r²SCAN+rVV10 predicts that amorphous Zr₀.₂₉Pb₀.₂₃Bi₀.₁₇Te₀.₃₁O₁.₆₈₅ (remark: a learned potential made the glass) has a material density of 6.510 g/cm³, a Young's modulus of 49.018 GPa, a mean number of nearest neighbours around a cation of 5.093, an average nearest-neighbor bond length of 2.205 Å and an E_form of -1.987 eV atom⁻¹.

DFT-PBEsol predicts that ZnAl₄As₄Te in R3m (constrained to the ZnAl₄As₄Se lattice) has an isotropic shear modulus μ (Hill approximation) of 35.73 GPa, a modulus of elasticity (Hill average) of 93.44 GPa, a second-order elastic constant C11 of 136.8 GPa, a second-order elastic constant C12 of 56.94 GPa and a second-order elastic constant C13 of 49.23 GPa.

GW (G0W0@HSE06) gives Ba₂ZnSe₃ in Pnma a calculated bandgap energy of 3.40 eV.

DFT-r2SCAN predicts that Sc₄Au₂In₅ in P2/m has a DOS at E_F of 0.46 per eV per atom.

r²SCAN+D3 gives amorphous Si₀.₁₅Se₀.₆₉₇S₀.₁₅₃ (remark: a learned potential made the glass) a calculated band gap excluding tail states of 1.874 eV.

r²SCAN+U+rVV10 predicts that CsRbFe₂Cl₈ in C2/m has a max. atomic-sphere spin moment m_s of 3.90 Bohr magnetons.

DFT-r2SCAN gives NiAs-type IrSn a plasma energy ħω_p of 6.5 eV, a root-mean-square Fermi velocity of 0.92 ×10⁶ m/s, an electron–phonon coupling-weighted log-average phonon energy ħω_log of 9.7 meV, a ħω̄_2 of 12 meV, a λ⟨(ħω)²⟩ of 55 meV² and a phonon energy ħω where cumulative λ(ω) reaches λ/2 of 9.5 meV.

r²SCAN+rVV10 gives C₁₀H₆Cl₆CoN₂ in P4̄b2 a pressure coefficient of the band gap dE_g/dP of -34.0 meV/GPa, a calculated band-gap deformation potential dE_g/d ln V of 0.59 eV, a calculated derivative of the smallest direct gap with respect to ln V of 0.59 eV, a normalized volume derivative of the magnetic moment, (V/M)(dM/dV) of 0.02 and a bulk modulus B of 17.3 GPa.

r²SCAN+rVV10 with HSE06 band edges gives the cubic CdS(111)A/rhombohedral Ga₂O₃(0001) interface a valence band offset of CdS with respect to Ga₂O₃ of 1.16 eV and a conduction band offset of CdS with respect to Ga₂O₃ of -1.36 eV.

r²SCAN + spin-orbit coupling gives electrons in PbIF in P4/nmm a Seebeck coefficient S at T = 600 K and doping concentration 1e+18 cm⁻³ of -482 μV/K, a Seebeck coefficient S at T = 600 K and doping concentration 1e+19 cm⁻³ of -287 μV/K, a Seebeck coefficient S at T = 600 K and doping concentration 1e+20 cm⁻³ of -121 μV/K and a Seebeck coefficient S at T = 600 K and doping concentration 1e+21 cm⁻³ of -76 μV/K.

DFT-r2SCAN predicts that Zr4InN in P2/m has a calculated bandgap energy of 0.00 eV.

PET-MAD-S 1.6 (machine-learned potential) predicts that InAl₃PAs₃ in Pmm2 (uniaxial strain ε = -3% along [010]) has a cell volume per atom of 23.2 Å^3/atom.

rev-vdW-DF2 gives HfGeTe4 in Cmc21 a single-layer E_vac − E_VBM (E_vac − E_F for a metal) of 4.84 eV, a net sheet magnetisation of a free-standing layer of 0 μB per nm², a calculated ΔE (lowest direct gap − fundamental gap, free-standing 1L) of 0.08 eV and a calculated bandgap difference ΔE_g (isolated layer minus bulk crystal) of 0.44 eV.

DFT-r2SCAN gives LaMg₅Pt₂ in Immm an EFG tensor eigenvalue V_zz for La of 16.1 ×10²¹ V/m², an asymmetry parameter η of the La EFG tensor of 0.10, a La quadrupolar coupling constant C_Q (absolute value) of 80.1 MHz and a maximum lanthanum nuclear quadrupole resonance (NQR) frequency of 17.1 MHz.

DFT-HSE06 gives WSi₂C₃ in Imm2 (uniaxial strain ε = +0.75% along [001]) a calculated bandgap energy of 0.00 eV.

DFT-r2SCAN predicts that NbMoRh₂Pt₂Zn₂ in C222 has a frequency of the lowest Γ-point optical mode (negative values denote imaginary frequencies) of 71.02 cm^-1.